Task: estimate the r2SCAN+rVV10 result for CuCsSb2Cl8 (space group #2).
Answer: quadrupole coupling size (Cu) 45.9 MHz, highest NQR line (Cu) 23.5 MHz, field gradient Vzz (Sb) -21.8 ×10²¹ V/m², field gradient's asymmetry (Sb) 0.52, quadrupole coupling size (Sb) 287 MHz and highest NQR line (Sb) 82.1 MHz

Q: What does r²SCAN give for PtLaGeO (space group #129)?
A: The quadrupole coupling size (O) is 0.175 MHz and the highest NQR line (O) is 0.052 MHz.